DFT results

Ag2Al2Te3Se (C2), Se vacancy (V_{Se}) by r2SCAN+rVV10 with HSE06 band edges → (+2/0) level relative to the valence band maximum 0.20 eV, (+2/0) level's depth below the conduction band minimum 1.87 eV, (0/−1) level relative to the valence band maximum 1.47 eV, (0/−1) level's depth below the conduction band minimum 0.59 eV, (−1/−2) level relative to the valence band maximum 1.91 eV, (−1/−2) level's depth below the conduction band minimum 0.15 eV
Mg2HgZnS4 (I-42m), N on S's site by r2SCAN with HSE06 band edges → (+2/+1) level relative to the valence band maximum 0.37 eV, (+2/+1) level's depth below the conduction band minimum 2.42 eV, (+1/−1) level relative to the valence band maximum 0.93 eV, (+1/−1) level's depth below the conduction band minimum 1.86 eV
AlAsO4 (P3121), Mo on As's site by r2SCAN with HSE06 band edges → (+1/0) level relative to the valence band maximum 4.33 eV, (+1/0) level's depth below the conduction band minimum 1.95 eV
BaTi4O9 (Pmmn), N on O's site, site 4e at 0.25 0.6 0.94 by HSE06 → (+3/+2) level relative to the valence band maximum 1.51 eV, (+3/+2) level's depth below the conduction band minimum 2.94 eV
SrSc2F8 (C2/m), Mg substitutional on Sc (Mg_{Sc}) by r2SCAN with HSE06 band edges → (0/−1) level relative to the valence band maximum 1.47 eV, (0/−1) level's depth below the conduction band minimum 6.63 eV
hexagonal La2O3 (P-3m1), Ta on La's site by r2SCAN with HSE06 band edges (remark: further charges may be stable) → (−2/−3) level relative to the valence band maximum 4.74 eV, (−2/−3) level's depth below the conduction band minimum 0.54 eV, (−3/−4) level relative to the valence band maximum 4.81 eV, (−3/−4) level's depth below the conduction band minimum 0.48 eV
HfZr3O8 (P1), Nb on Zr's site, site 1a at 0.53 1.0 0.5 by r2SCAN with HSE06 band edges → (0/−1) level relative to the valence band maximum 4.23 eV
rhombohedral alite (Ca3SiO5), Ca vacancy (V_{Ca}), at (0.17, 0.83, 0.78) on the 9b Wyckoff position by r2SCAN with HSE06 band edges (remark: The perfect crystal gains by a distortion that a defect or a carrier set off in another calculation, so it is probably unstable at 0 K, and these numbers are for the undistorted form) → (−1/−2) level relative to the valence band maximum 1.47 eV, (−1/−2) level's depth below the conduction band minimum 3.35 eV
BaSi2P2 (P42mc), O on P's site by r2SCAN with HSE06 band edges → (+1/−1) level relative to the valence band maximum 1.08 eV, (+1/−1) level's depth below the conduction band minimum 0.26 eV
BaLaAuTeSe2 (Cmcm), N substitutional on Te (N_{Te}) by r2SCAN+rVV10 with HSE06 band edges → (0/−1) level relative to the valence band maximum 0.03 eV, (0/−1) level's depth below the conduction band minimum 1.74 eV
alpha-La2S3, S self-interstitial (S_{i}) by r2SCAN+rVV10 with HSE06 band edges → (+2/0) level relative to the valence band maximum 0.63 eV, (+2/0) level's depth below the conduction band minimum 1.10 eV, (0/−2) level relative to the valence band maximum 1.57 eV, (0/−2) level's depth below the conduction band minimum 0.15 eV
Ca2ThSi8O20 (I422), Nb substitutional on Th (Nb_{Th}) by HSE06 → (+1/0) level relative to the valence band maximum 2.76 eV, (+1/0) level's depth below the conduction band minimum 4.04 eV
HgCdTe2 (P3m1), Te vacancy, site 1b at 1/3 2/3 0.87 by HSE06 (remark: further charges may be stable) → (+2/0) level relative to the valence band maximum 0.58 eV, (+2/0) level's depth below the conduction band minimum 0.03 eV
beta-MgSO4, F substitutional on O (F_{O}), 4c position, (x, y, z) = (0.12, 0.25, 0.77) by r2SCAN with HSE06 band edges → (0/−1) level relative to the valence band maximum 4.14 eV, (0/−1) level's depth below the conduction band minimum 3.71 eV
AlN, Zn substitutional on Al (Zn_{Al}) by HSE06 → (+1/0) level relative to the valence band maximum 0.13 eV, (+1/0) level's depth below the conduction band minimum 5.47 eV, (0/−1) level relative to the valence band maximum 0.90 eV, (0/−1) level's depth below the conduction band minimum 4.70 eV; vs experiment: AlN (wurtzite, P63mc): defect level above the valence band = 740 meV (film, for Zn, acceptor, photoluminescence)
Lu2O2(O2) (C2/m), C substitutional on O (C_{O}), Wyck. 4i, x/a = 0.4, y/b = 0, z/c = 0.55 by DD-RSH-CAM → (+2/+1) level relative to the valence band maximum 2.43 eV, (+2/+1) level's depth below the conduction band minimum 5.10 eV, (+1/−1) level relative to the valence band maximum 2.45 eV, (+1/−1) level's depth below the conduction band minimum 5.09 eV, (−1/−2) level relative to the valence band maximum 4.36 eV, (−1/−2) level's depth below the conduction band minimum 3.17 eV
RbYO2 (R-3m), Y vacancy (V_{Y}) by r2SCAN with HSE06 band edges → (−2/−3) level relative to the valence band maximum 2.09 eV, (−2/−3) level's depth below the conduction band minimum 3.07 eV
high-pressure clinoenstatite (MgSiO3) (C2/c), interstitial O by HSE06 (remark: further charges may be stable) → (+1/0) level relative to the valence band maximum 0.62 eV, (+1/0) level's depth below the conduction band minimum 6.01 eV, (0/−2) level relative to the valence band maximum 2.90 eV, (0/−2) level's depth below the conduction band minimum 3.74 eV
Zn2OS (I-42d), S self-interstitial (S_{i}) by r2SCAN with HSE06 band edges → (+2/+1) level relative to the valence band maximum 0.64 eV, (+2/+1) level's depth below the conduction band minimum 1.92 eV, (+1/0) level relative to the valence band maximum 0.70 eV, (+1/0) level's depth below the conduction band minimum 1.85 eV
ZnGa2S4 (P-42m), S vacancy by HSE06 (remark: further charges may be stable) → (+2/0) level relative to the valence band maximum 1.30 eV, (+2/0) level's depth below the conduction band minimum 1.87 eV, (0/−2) level relative to the valence band maximum 2.79 eV, (0/−2) level's depth below the conduction band minimum 0.39 eV
SrTaF7 (P21/m), Li substitutional on Sr (Li_{Sr}) by HSE06 (remark: further charges may be stable) → (+1/−1) level relative to the valence band maximum 1.43 eV, (+1/−1) level's depth below the conduction band minimum 6.41 eV
Ca2Ge7O16 (P-4b2), Sb substitutional on Ge (Sb_{Ge}), Wyck. 8i, x/a = 0.07, y/b = 0.19, z/c = 0.49 by HSE06 → (+1/−1) level relative to the valence band maximum 3.82 eV, (+1/−1) level's depth below the conduction band minimum 1.28 eV
Hf3O3N2 (Cmcm), N vacancy (V_{N}) by DD-RSH-CAM (remark: further charges may be stable) → (+3/+2) level relative to the valence band maximum 2.09 eV, (+3/+2) level's depth below the conduction band minimum 3.32 eV, (+2/+1) level relative to the valence band maximum 2.58 eV, (+2/+1) level's depth below the conduction band minimum 2.84 eV, (+1/−1) level relative to the valence band maximum 4.55 eV, (+1/−1) level's depth below the conduction band minimum 0.86 eV
La18.18Hf18.18O63.64 glass, S substitutional on O (S_{O}), avg. over sites by HSE06 (remark: this method failed its lab check; a learned potential made the glass) → (+2/+1) level relative to the valence band maximum 2.77 eV, (+2/+1) level's depth below the conduction band minimum 2.56 eV, (+1/0) level relative to the valence band maximum 1.34 eV, (+1/0) level's depth below the conduction band minimum 3.99 eV, (0/−1) level relative to the valence band maximum 4.82 eV, (0/−1) level's depth below the conduction band minimum 0.51 eV
sinoite (Si2ON2), O antisite on the N site (O_{N}) by HSE06 (remark: further charges may be stable) → (+1/−1) level relative to the valence band maximum 4.56 eV, (+1/−1) level's depth below the conduction band minimum 2.03 eV
AgCuCdGeSe4 (I-4), Cd antisite on the Ag site (Cd_{Ag}) by r2SCAN+rVV10 with HSE06 band edges → (+1/0) level relative to the valence band maximum 0.81 eV, (+1/0) level's depth below the conduction band minimum 0.01 eV
BaMgTe2 (Pnma), Li substitutional on Mg (Li_{Mg}) by DD-RSH-CAM (remark: further charges may be stable) → (0/−1) level relative to the valence band maximum 0.42 eV, (0/−1) level's depth below the conduction band minimum 1.85 eV
Bi2MgSe4 (R-3m), F substitutional on Se (F_{Se}), 6c position, (x, y, z) = (0, 0, 0.3) by r2SCAN+rVV10 with HSE06 band edges (remark: further charges may be stable) → (+1/−1) level relative to the valence band maximum 0.88 eV, (+1/−1) level's depth below the conduction band minimum 0.32 eV
SbSiTe3 (R-3), N on Te's site by r2SCAN+rVV10 with HSE06 band edges → (0/−1) level relative to the valence band maximum 0.01 eV, (0/−1) level's depth below the conduction band minimum 0.91 eV
Fr4ReN3 (C2/c), N vacancy (V_{N}), 4e site (0, 0.85, 0.25) by r2SCAN+rVV10 with HSE06 band edges (remark: The perfect crystal gains by a distortion that a defect or a carrier set off in another calculation, so it is probably unstable at 0 K, and these numbers are for the undistorted form) → (+2/+1) level relative to the valence band maximum 0.14 eV, (+2/+1) level's depth below the conduction band minimum 2.14 eV, (+1/0) level relative to the valence band maximum 1.57 eV, (+1/0) level's depth below the conduction band minimum 0.71 eV
MgAgAs-type TiPtGe, Sb substitutional on Ge (Sb_{Ge}) by r2SCAN with HSE06 band edges (remark: further charges may be stable) → (+1/0) level relative to the valence band maximum 1.61 eV, (+1/0) level's depth below the conduction band minimum 0.02 eV
InGa7O12 (P-1), Si on Ga's site, site 2i at 0.42 0.41 0.79 by DD-RSH-CAM → (+1/0) level relative to the valence band maximum 5.38 eV, (+1/0) level's depth below the conduction band minimum 0.03 eV